1. NaAlTe2 (I-42d): HSE06+D3 theoretical bandgap energy 3.15 eV
2. KAu(IO₃)₄ (P1): r2SCAN shifted to the HSE06 gap n(589 nm) at 9° from the a axis 1.95, refractive index n for 589 nm light polarised nearly perpendicular to (010) 2.12, refractive index at 589 nm at 11° to the c axis 2.20
3. amorphous In₁₂Ge₃₁Si₁₃Se₄₄ (at.%): r2SCAN with HSE06's shift (remark: a learned potential made the glass) RI at 1550 nm 3.840
4. Au₂AsP₂ (C2/m): HSE06+SOC undoped electrical conductivity over relaxation time at room temperature 1.8 ×10¹⁸ per Ω m s, undoped electrical conductivity over relaxation time at 600 K 4.1 ×10¹⁸ per Ω m s, undoped electrical conductivity over relaxation time at 900 K 6.9 ×10¹⁸ per Ω m s
5. Sr2CaO3 (P-3m1), N on O's site, site 2d at 1/3 2/3 0.85, in the growth that favours it most: r2SCAN with HSE06 band edges defect formation energy ΔHD,q (q = +2, EF = EV) -0.87 eV, defect formation energy ΔHD,q (q = +1, EF = EV) -0.11 eV, defect formation energy ΔHD,q (q = 0, EF = EV) 1.08 eV, defect formation energy ΔHD,q (q = -1, EF = EV) 3.62 eV
6. Mg₂HgSe₃ (Cc), selenium-on-mercury antisite defect (Se(Hg)): r2SCAN+rVV10 with HSE06 band edges (remark: further charges may be stable) (2+/1+) charge transition level above the VBM 0.37 eV, (2+/1+) charge transition level below the CBM 1.83 eV, (1+/0) charge transition level above the VBM 0.67 eV, (1+/0) charge transition level below the CBM 1.53 eV, (0/2−) charge transition level above the VBM 1.79 eV, (0/2−) charge transition level below the CBM 0.41 eV
7. Ba3(AsO4)2 (R-3m), (0001) surface, ending in Ba over 3 O: r²SCAN displacement of surface barium atoms away from the middle of the slab -0.15 Å
8. C₄H₄Li₂O₆ (Cc): r2SCAN+rVV10 average partial charge on lithium by Bader partitioning 0.91 e, average partial charge on hydrogen by Bader partitioning 0.36 e, average partial charge on carbon by Bader partitioning 1.13 e, average partial charge on oxygen by Bader partitioning -1.30 e
9. Sr5Zn4 (C2/m): r²SCAN energy above hull (E_hull) 29 meV atom⁻¹, atomization energy per atom 1.80 eV/atom, calculated density 3.76 g/cm³
10. BiCuTe₂ (Pnma): r2SCAN+rVV10 net magnetic moment μ 0.00 μB/atom
11. Ta₃W₃OsIr (Im3̄): a learned potential, on a structure that the potential relaxed and DFT didn't volume of the MLFF-optimized structure without DFT optimization 16.15 Å³/atom, E_f (MLIP energy and geometry, not DFT-relaxed) -0.206 eV/atom, MLP-predicted formation energy with respect to competing phases for a structure relaxed by the MLP only, without DFT 116 meV atom⁻¹
12. NaAuIn3Bi (Cmcm): r²SCAN net magnetic moment μ 0.00 μB/atom
13. Dy₃CrS₆ (Pnnm): HSE06 (remark: 4f moments left out; the magnetic order is undecided) max. atomic moment 2.85 Bohr magnetons, volume magnetization μ0M 0.18 T, FM stabilisation energy against the most favourable competing order 1 meV per magnetic atom
14. hexagonal Ge₂Sb₂Te₅: r2SCAN+rVV10 effective hole mass parallel to the ab plane 0.060 mₑ, m*h,∥c 0.96 mₑ
15. Pu₄Cl₅F₄ (I4/m): r2SCAN+U Pu 6d orbital occupancy per atom 1.0, band center ε_6d − EF of occupied Pu states -6.97 eV, Pu 5f orbital occupancy per atom 5.8, band center ε_5f − EF of occupied Pu states -1.01 eV, Cl 3p orbital occupancy per atom 5.3, band center ε_3p − EF of occupied Cl states -6.08 eV
16. ScPd₂Zn₁₀ (Fmmm): r²SCAN reflectivity for light of wavelength 450 nm 56 %, reflectivity for light of wavelength 550 nm 55 %, reflectivity for light of wavelength 633 nm 62 %, reflectivity for light of wavelength 650 nm 64 %
17. K₃CmV₂O₈ (P2₁/m): r²SCAN energy above hull (E_hull) 0.0 meV atom⁻¹, atomization energy per atom 5.50 eV/atom, calculated density 4.49 g/cm³, total magnetic moment 0.00 μB per formula unit, formation energy E_f calculated with spin–orbit coupling (SOC) -2.748 eV/atom
18. ErSi on Si(111), with segregated Ti: r²SCAN interfacial energy 0.55 J m-2
19. CsInVCl₆ (P312), (112̄0) face, 13.0 Å film: HISS (remark: not the ground state) net magnetic moment μ 0.33 μB/atom
20. Y4Rh2Zn5 (P2/m): r²SCAN density of states at the Fermi energy 0.65 per eV per atom
21. tetragonal rutile VO₂: WC N(E) within ~0.4 eV of EF 0.536 states/eV per atom, spin polarisation near the Fermi level 84.92 %, maximum local spin moment 1.011 Bohr magnetons
22. Ag₂W₂O₇ (P1̄), tantalum at the tungsten position (Ta(W)), site 2i at 0.23 0.79 0.05: r2SCAN with HSE06 band edges (remark: further charges may be stable) no. of unpaired electrons for defect charge 0 1, no. of unpaired electrons for defect charge -1 0.00
23. Y3Fe2Si3 (Cmcm): r²SCAN E_form -0.64 eV/atom
24. Sr2CdO2ClBr (I4mm): PBEsol+D3 E_form -2.36 eV/atom